Calculated properties

MgIr2O4 in Fd-3m, No. 227 by MACE-MPA-0 (machine-learned potential) => unit-cell volume (Z = 8) 657.6 Å³
dimorphite (As4S3) in Pnma, No. 62 by rVV10 => unit-cell volume 736.1 Å³, number of formula units Z 4, volume per atom 26.29 Å³
rh-In2O3 by PET-OMAD-S (machine-learned potential) => cell volume (hexagonal axes, 30 atoms) 383.5 Å³, volume per atom 12.78 Å³
ZrFePd2 in I4/mmm, No. 139 by HSE => volume of the unit cell (Z = 2) 128.4 Å³
Zr3Ti6CN2 in C2/m, No. 12 by HSE => unit cell volume (24 atoms) 365.3 Å³
Pb2ZrHfO6 in Fm-3m, No. 225 by SevenNet-0 (machine-learned potential) => volume of the conventional unit cell 585.3 Å³, number of atoms in the cell 40
MgNi2AuN in P4/mmm, No. 123 by SG4 => volume of the unit cell (5 atoms) 59.20 Å³, volume per atom 11.84 Å³
D023 ZrAl3 by TPSS => volume of the conventional unit cell (16 atoms) 275.2 Å³